r2SCAN+rVV10 run on tetragonal NaZn₂GaSe₄ (I4̄, no. 82) finished: ρ_calc = 4.61 g/cm³, formation energy with respect to competing phases = 75 meV atom⁻¹, E_coh per atom = 3.13 eV/atom
r²SCAN run on orthorhombic HfPd₅ (Cmmm, no. 65) (remark: metallic, and in good metals electrons carry most of the heat) finished: Wiedemann–Franz electronic thermal conductivity at 300 K = 110 W/mK, B/G ratio = 2.51, longitudinal sound velocity vL = 4.73 km/s, vt = 2.41 km/s, mean acoustic wave velocity = 2.70 km/s, Debye temperature θD = 322 K, amorphous limit of the lattice thermal conductivity = 0.85 W/mK
Meep, on r2SCAN+U with the gap of HSE06 run on cubic BaSrNiWO₆ (F4̄3m, no. 216) finished: wire grid polarizer contrast ratio at 248 nm = 10.7 dB, TM transmittance of the wire-grid polarizer at 248 nm = 62 %
LDA run on Sc2FeTl4Sn2 (I4/mmm) (remark: doubtful) finished: V/N = 22.2 Å^3/atom
r2SCAN + spin-orbit coupling run on zircon DyVO₄, positive charge carriers (holes) finished: S (600 K, doping 1e+18 cm⁻³) = 830 uV/K, S (600 K, doping 1e+19 cm⁻³) = 632 uV/K, S (600 K, doping 1e+20 cm⁻³) = 434 uV/K, S (600 K, doping 1e+21 cm⁻³) = 244 uV/K
r2SCAN+rVV10 run on glassy Sn₂₁.₃Zn₁₈.₁O₆₀.₆ (remark: a learned potential made the glass) finished: constant-volume specific heat (harmonic approximation, 100 K) = 0.183 J/(g K), constant-volume specific heat (harmonic approximation, 150 K) = 0.267 J/(g K), constant-volume specific heat (harmonic approximation, 200 K) = 0.331 J/(g K), constant-volume specific heat (harmonic approximation, 250 K) = 0.379 J/(g K), constant-volume specific heat (harmonic approximation, 300 K) = 0.413 J/(g K), constant-volume specific heat (harmonic approximation, 400 K) = 0.457 J/(g K)
r²SCAN run on Hf3N4 (Pnma) finished: convex hull distance ΔE_hull = 0.0 meV atom⁻¹, E_coh per atom = 7.34 eV/atom, ρ_calc = 11.6 g/cm³, SOC-corrected formation energy = -1.870 eV/atom; vs measured: Hf3N4 (cubic (c-Hf3N4), I-43d): density 13.06 g/cm³
HSE06 run on monoclinic WF₅ (C2/c, no. 15) finished: highest W on-site moment magnitude within atom-centered spheres = 0.41 μB
r²SCAN run on orthorhombic Ta₆WRu₅ (Immm, no. 71) finished: average volume of tantalum atoms by Bader partitioning = 13.6 Å³, average volume of tungsten atoms by Bader partitioning = 18.3 Å³, average volume of ruthenium atoms by Bader partitioning = 18.1 Å³
r²SCAN run on La(SeO4)F (C2/m) finished: mean on-site force constant Φii of La = 203 N/m, mean on-site force constant Φii of Se = 963 N/m, mean on-site force constant Φii of O = 261 N/m, mean on-site force constant Φii of F = 84 N/m
r2SCAN with HSE06 band edges run on CaSnO3 (R-3), interstitial Ca, in the growth that favours it most finished: formation energy (charge +2, Fermi level at VBM) = -3.69 eV, formation energy (charge 0, Fermi level at VBM) = 4.90 eV
r²SCAN run on tetragonal TiNb₂Ga₄ (I4/mmm, no. 139) finished: EFG Vzz (Ti) = 4.69 ×10²¹ V/m², EFG asymmetry parameter η at the Ti site = 0.00, Ti NQCC (absolute value) = 28.0 MHz, position of the highest-frequency peak in the titanium NQR spectrum = 6.00 MHz, EFG Vzz (Nb) = -9.11 ×10²¹ V/m², EFG asymmetry parameter η at the Nb site = 0.00
r²SCAN run on tetragonal RhPt₄Cu₄ (I4/mmm, no. 139) finished: E_form = -0.07 eV/atom
HSE06 run on BaPdSn₃, thin (100)-oriented layer, approximately 10 Å thick, with Au on the outermost Pd sites (remark: doubtful) finished: density of states within about 0.2 eV of the Fermi energy = 0.240 states/eV per atom
HSE06 run on MnInO3 (P63/mmc), (10-11) surface, ending in half a plane of In over 2 O, from the bulk band edges finished: surface ionisation energy = 5.35 eV
r2SCAN+rVV10 run on monoclinic Ga₃S₇ (Cc, no. 9) finished: V/N = 22.7 Å^3/atom